When ordered RuGe$_{0.5}$Si$_{0.5}$ [P4/mmm, No. 123] is calculated with r²SCAN, the resistivity times mean free path along worst axis is 15.0 ×10⁻¹⁶ Ω m².